DFT results

| Crystal | Symmetry | Case | Functional | Result |
|---|---|---|---|---|
| defect-spinel aluminium sulphide | - | - | DFT (r2SCAN) | highest phonon frequency 508 cm-1; highest longitudinal phonon frequency at gamma 508 cm-1; mean phonon frequency 279 cm-1; Debye temperature of the mean phonon frequency 535 K; widest phonon gap 0 cm-1; zero point energy 51.9 meV/atom |
| triclinic C28H28CdCl2N8 | P-1 | - | r2SCAN+rVV10 | electron mass (at 2° from b) 1.9 m_e; electron mass (at 13° from the normal to the bc plane) 4.5 m_e; electron mass (at 5° from the normal to the ab plane) 13 m_e |
| monoclinic Rh10SnGe5 | Pm | +3% (001) biaxial strain | DFT-PBEsol | volume 14.5 Å³/atom |
| hexagonal SrZnOTe | P6_3mc | - | DFT (r2SCAN) | energy above hull 12 meV/atom; cohesive energy 3.92 eV/atom; density 5.25 g/cm³; formation energy with spin-orbit coupling -1.822 eV/atom |
| orthorhombic Ba5In2P6 | Pbam | - | r2SCAN+rVV10 | elastic constant (C11) 99.7 GPa; elastic constant (C12) 19.9 GPa; elastic constant (C13) 22.9 GPa; elastic constant (C22) 77.0 GPa; elastic constant (C23) 29.0 GPa; elastic constant (C33) 87.0 GPa |
| orthorhombic calcium titanium oxide | Imma | electrons in the conduction band | HSE06+SOC | Seebeck coefficient at 900 K (doping 1e+18 per cm³) -755 μV/K; Seebeck coefficient at 900 K (doping 1e+19 per cm³) -557 μV/K; Seebeck coefficient at 900 K (doping 1e+20 per cm³) -361 μV/K; Seebeck coefficient at 900 K (doping 1e+21 per cm³) -182 μV/K |
| SrAgP3O9 | P-1 | - | DFT (r2SCAN) | elastic constant (C24) -0.4 GPa; elastic constant (C25) -0.8 GPa; elastic constant (C26) -4.9 GPa; elastic constant (C34) 1.7 GPa; elastic constant (C35) 8.6 GPa; elastic constant (C36) -2.1 GPa |
| CsSbO2 | C2/c | - | DFT (r2SCAN) | mean Bader charge (Cs) 0.85 e; mean Bader charge (Sb) 1.80 e; mean Bader charge (O) -1.32 e |
| trigonal MgYAu2Ga2 | P-3m1 | - | DFT (r2SCAN) | density of states within about 0.2 eV of the Fermi level 0.430 states/eV per atom; Drude plasma energy (mean over directions) 5.746 eV; Drude plasma energy (in the basal plane) 6.139 eV; Drude plasma energy (along c) 4.867 eV; resistivity times mean free path, ρλ (mean over directions) 11.83 10⁻¹⁶ Ω m²; resistivity times mean free path, ρλ (in the basal plane) 10.68 10⁻¹⁶ Ω m² |
| orthorhombic Hf6CuC4 | Cmcm | - | DFT (r2SCAN) | mean Bader charge (Hf) 1.75 e; mean Bader charge (Cu) -1.83 e; mean Bader charge (C) -2.17 e |
| SiO2 (101) [P4_12_12] grown on Sr4As2O (101), fit 2 | - | - | r2SCAN+rVV10 | shortest distance across 1.60 Å |
| RuRhPt2Al4 | P4mm | (110) surface, 6.5 Å film | r2SCAN+SOC | density of states within about 0.2 eV of the Fermi level 0.344 states/eV per atom |
| Ga2B4As3Bi3 | P3m1 | - | MACE-MPA-0 (machine-learned potential) | lowest optical phonon at the zone centre (negative if imaginary) 33.08 cm⁻¹ |
| orthorhombic NaIn2F7 | Cmmm | - | DFT (r2SCAN) | electron mass (along a) 0.46 m_e; electron mass (along c) 0.50 m_e; electron mass (along b) 0.51 m_e |
| orthorhombic MgHgTe2 | Pmc2_1 | - | r2SCAN+rVV10 | net moment 0.00 μB/atom |
| triclinic Cu2Au2Se7 | P-1 | - | r2SCAN+rVV10 shifted to the HSE06 gap | computed onset above band gap 0.37 eV; onset of direct absorption at 10 per μm 1.34 eV; direct absorption at 589 nm 41 per μm; efficiency of an ideal solar cell 0.5 μm thick by direct absorption 19.2 % |